Simulation summary

Calculations on pyrite-type FeSe<sub>2</sub> with DFT (LDA) yield a magnetization M of 0.0 μB per atom.
With DFT-r2SCAN, we obtain for CuGeAsS in R3m a magnetization M of 0.0 μB per atom.
Calculations on Ra2MnSi2O7 in P-421m with r²SCAN+U yield a magnetization M of 0.0 μB per atom.
With r²SCAN+rVV10, we obtain for Sc2WTe5 in P63/mmc a magnetization M of 0.0 μB per atom.
Calculations on BePo in F-43m with HSE06+D3 yield a magnetization M of 0.0 μB per atom.
Calculations on orthorhombic EuMnO<sub>3</sub> with RPBE yield a magnetization M of 0.6 μB per atom.
Calculations on B2 Ru3 Y1 in P6/mmm, No. 191 with DFT-PBEsol yield a magnetization M of 0.0 μB per atom.
Calculations on Cd2 S1 Te1 in I-42d, No. 122 with DFT-r2SCAN yield a magnetization M of 0.0 μB per atom.
With r²SCAN+rVV10, we obtain for Np2 O2 Sb1 in I4/mmm, No. 139 a magnetization M of 0.0 μB per atom.
With DFT-r2SCAN, we obtain for Ga2 Ni3 S2 in R-3m, No. 166 a magnetization M of 0.1 μB per atom.
With r²SCAN+U+rVV10, we obtain for K6Mn3Br14 in P3 a magnetization M of 0.6 μB per atom.
With DFT-PBE, we obtain for α-Li2IrO3 in C2/m a magnetization M of 0.0 μB per atom.
With DFT-r2SCAN, we obtain for B3 Ga1 Mo3 in Cmcm, No. 63 a magnetization M of 0.0 μB per atom.
Calculations on a (110) slab of Fe1 Mn4 Ni4 Pt1 in P4/m, No. 83 (thickness t = 4.7 Å) with DFT-PBEsol yield a magnetization M of 2.2 μB per atom.
Calculations on Sc9HfZr2 in P4/mmm with DFT-r2SCAN yield a magnetization M of 0.0 μB per atom.
With DFT-r2SCAN, we obtain for Pd5 Zn1 in P-62m, No. 189 a magnetization M of 0.0 μB per atom.